Calculated properties

Q: What does r2SCAN+D3(BJ) give for monoclinic S₃Te₅Zr₄ (Cm)?
A: The first-shell ⟨d⟩ at the Zr site is 2.746 Å.